First-principles data

crystal; space group; system; functional; variation of the total magnetic moment [μ_B]
Sr4Fe4O11; Cmmm; neutral O vacancy, site 2c at 0.5 0 0.5, O-rich; r²SCAN+U; 0.0